First-principles data

DFT (r2SCAN) predicts that Ca9Sn3N2 (P-3m1) has a rms displacement along one axis at 0 K (Ca) of 0.055 Å, a rms displacement along one axis at 0 K (Sn) of 0.042 Å and a rms displacement along one axis at 0 K (N) of 0.059 Å.